Calculated properties

PBEsol gives monoclinic Sr4Au2O [P21/m] a volume of the unit cell of 428.4 Å³, a number of atoms in the cell of 14 and a volume per atom of 30.60 Å³.
PBEsol predicts that tetragonal Ti2NbWN2 [P4mm] has a unit cell volume (6 atoms) of 72.36 Å³.
r2SCAN predicts that orthorhombic La3Pt2Sn3 [Cmcm] has a unit cell volume of 841.0 Å³ and a number of formula units Z of 4.
rev-vdW-DF2 predicts that InBN2 [R32] has a volume of the conventional unit cell (hexagonal axes) of 463.1 Å³ and a number of atoms in the cell of 36.
PET-OMAD-S (machine-learned potential) predicts that MgPb3S4 [Pm-3m] has a volume of the unit cell of 192.7 Å³ and a number of atoms in the cell of 8.
r2SCAN+rVV10 predicts that Li2C2 [Immm] has a cell volume (Z = 2) of 92.24 Å³ and a volume per atom of 11.53 Å³.
r2SCAN+rVV10 predicts that triclinic C18S2F10 [P-1] has a conventional cell volume of 708.0 Å³, a number of formula units Z of 2 and a volume per atom of 11.80 Å³.
vdW-DF3-opt1 gives monoclinic Sb2SeSTe [Cc] a unit cell volume of 581.8 Å³, a number of formula units Z of 4 and a volume per atom of 29.09 Å³.
MS2 predicts that orthorhombic Zn7CrSn4N12 [Pmn21] has a unit-cell volume of 611.5 Å³, a number of atoms in the cell of 48 and a volume per atom of 12.74 Å³.
PET-OMat-S (machine-learned potential) predicts that tetragonal HfRh4In2Si [P4/mmm] has a volume of the unit cell (8 atoms) of 128.1 Å³ and a volume per atom of 16.01 Å³.
PBEsol gives orthorhombic CdAlF5 [Immm] a unit cell volume of 184.6 Å³ and a number of atoms in the cell of 14.
r2SCAN gives rhombohedral ZrMo2Be2C4 [R-3m] a volume of the conventional unit cell (hexagonal axes, 27 atoms) of 258.9 Å³ and a volume per atom of 9.590 Å³.
PBEsol gives rhombohedral In6GaP4As3 [R3m] a cell volume (hexagonal axes) of 1083 Å³ and a number of formula units Z of 3.
PBEsol gives rhombohedral CrFe3 [R-3m] a unit cell volume (hexagonal axes, Z = 3) of 130.9 Å³.
r2SCAN+rVV10 gives cubic K2Pb2O3 [I213] a volume of the conventional unit cell (Z = 4) of 581.8 Å³.
r2SCAN gives rhombohedral Sc4Zn3Si [R-3m] a conventional cell volume (hexagonal axes) of 435.2 Å³, a number of formula units Z of 3 and a volume per atom of 18.13 Å³.